Tl2InAt3 (Immm) / HSE06 / calculated minimum direct band gap: 1.56 eV / calculated band-gap energy (incl. SOC): 1.07 eV / calculated E_g^dir (with SOC): 1.07 eV
tetragonal NiMo2Ti2 (I4/mmm) / r²SCAN / DOS at the Fermi level: 0.51 per eV per atom
monoclinic Pd3Y2Si2 (C2/m) / r²SCAN / elastic tensor component C46: -0.1 GPa
orthorhombic TiAsTe (Immm), hole-type charge carriers / r²SCAN+SOC (remark: The undoped crystal's own electrons and holes change the coefficient by 10 μV/K or more up to 10²¹ per cm³ at 300 K, up to 10²¹ at 600 K and up to 10²¹ at 900 K, and the second set's often at heavier doping and lower temperature too. Those values, of which some even have their sign reversed, hang on the overlap, and on giving electrons and holes the same relaxation time. r2SCAN can close a real gap. HSE06 gives these bands no gap) / thermopower at 300 K for a doping level of 1e+18 cm⁻³: 11 μV K⁻¹ / thermopower at 300 K for a doping level of 1e+19 cm⁻³: 12 μV K⁻¹ / thermopower at 300 K for a doping level of 1e+20 cm⁻³: 13 μV K⁻¹ / thermopower at 300 K for a doping level of 1e+21 cm⁻³: 14 μV K⁻¹
tetragonal tungsten disilicide (I4/mmm) / r²SCAN / occupied W d-band center: -3.43 eV
orthorhombic AgPdLa (Pmma) / r²SCAN / plasma energy ħω_p: 3.93 eV / √⟨v_F²⟩: 4.87 ×10⁵ m/s / resistivity–mean free path product (ρλ): 16.5 ×10⁻¹⁶ Ω m² / ω_p,min: 3.30 eV / largest principal value of ω_p: 4.43 eV / resistivity × MFP along the best axis: 13.2 ×10⁻¹⁶ Ω m²
BaPt3Cu2 (P6/mmm) / MACE-MPA-0 (machine-learned potential) / C44: 47.99 GPa / Hill-averaged Poisson ratio: 0.310 / isotropic aggregate V_P: 3.794 km/s / v_t (polycrystal): 1.991 km/s / θ_D^el: 250.4 K
hexagonal InAuPr (P-62m) / r²SCAN / average Bader volume per Pr atom: 21.6 Å3 / average Bader volume per Au atom: 28.7 Å3 / average Bader volume per In atom: 24.0 Å3